DFT results

According to DFT-PBEsol, SmAgPb (P63mc) (remark: other calculations of this phase find no net moment) has a total magnetic moment per formula unit of 5.74 μB.

According to r²SCAN+rVV10, MnSbTe₃ (C2/m) has a magnetic moment of 0.00 μB per formula unit.

According to r²SCAN+U, tetragonal Sr₈Fe₈O₂₃ (remark: the magnetic order is undecided) has a magnetic moment per formula unit of 26.00 μB.

At the r²SCAN+U level, ZnCoFe₄O₈ (F-43m) shows a total spin moment per formula unit of 17.00 μB.